First-principles data

## Pm3̄n Nb₃Ge(100)/P6₃/mmc BN(0001) Schottky contact, coincidence cell 2
r2SCAN+rVV10 with HSE06 band edges results
remark: this method failed a lab check: a barrier's change between two metals on one substrate
electron barrier: 1.56 eV
hole barrier: 3.96 eV

## orthorhombic Y₄GeO₈ (Pnma), N on the O site, site 4c at 0.4 0.25 0.31
r2SCAN with HSE06 band edges results
emission width at 300 K (electron capture at charge 0): 0.70 eV

## Ba2TaNb4O9 (P4/mmm), (201) surface
DFT-r2SCAN results
surface energy: 1.43 J/m²

## orthorhombic intermetallic CaMgAuAl (Amm2)
DFT-r2SCAN results
wavelength (dip in reflectance): 690 nm
reflectance (dip in reflectance): 53 %

## orthorhombic Al₂PSb (Pmc2₁)
DFT-HSE06 results
calculated smallest direct gap: 1.456 eV

## La3P2O (Pnma)
DFT-r2SCAN results
electrons per atom (filled shells, O 2p): 4.6
band centre from the Fermi level (filled shells, O 2p): -5.11 eV

## Be2PF (R-3m)
r2SCAN+rVV10 results
volume: 12.9 Å³ per atom

## tetragonal Ba₂AgO₂Cl₂ (I4/mmm)
DFT-r2SCAN results
states at the Fermi level: 0.098 per eV per atom

## trigonal calcium bismuth oxide Ca₄Bi₂O₉ (P3̄c1), conduction electrons
HSE06 + spin-orbit coupling results
Seebeck coefficient at 300 K (doping 1e+18 per cm³): -406 μV/K
Seebeck coefficient at 300 K (doping 1e+19 per cm³): -217 μV/K
Seebeck coefficient at 300 K (doping 1e+20 per cm³): -74 μV/K
Seebeck coefficient at 300 K (doping 1e+21 per cm³): -12 μV/K

## hexagonal intermetallic Zr₆CrBi₂ (P6̄2m)
DFT-r2SCAN results
net moment: 0.31 μB per atom

## α-Sr₃(PO₄)₂ (R3̄m), Li on the Sr site, site 6c at 0 0 0.21
DFT-HSE06 results
remark: further charges may be stable
transition level above valence band (0/-1): 0.62 eV
transition level below conduction band (0/-1): 6.82 eV

## tetragonal intermetallic Sc₄RuCo (I422)
DFT-r2SCAN results
lattice constant a: 6.311 Å
lattice constant c: 5.775 Å
density: 4.907 g/cm³
mean distance to the nearest neighbour: 2.732 Å
mean distance from Ru to its 10 nearest neighbours: 2.763 Å

## trigonal rubidium lithium niobium bromide RbLiNbBr₆ (P3̄1c)
r2SCAN+rVV10 results
energy above hull: 63 meV/atom
cohesive energy: 3.39 eV/atom
density: 3.67 g/cm³

## trigonal cesium mercury gallium fluoride CsHgGaF₆ (P312)
SCAN results
calculated smallest direct gap: 3.800 eV

## ScAl4N5 (I-4m2), -1.5% uniaxial strain along [100]
DFT-PBEsol results
lowest optical phonon at the zone centre (negative if imaginary): 133.1 cm⁻¹
mean lattice thermal conductivity at 300 K: 92.63 W/(m K)
lattice thermal conductivity across the c axis at 300 K: 119.7 W/(m K)
mean lattice thermal conductivity at 300 K with a single isotope of each element: 92.71 W/(m K)

## tetragonal cesium lithium chloride CsLiCl₂ (P4/nmm)
r2SCAN0 results
calculated least direct gap: 7.84 eV
density: 3.09 g/cm³
energy above competing phases: 8 meV/atom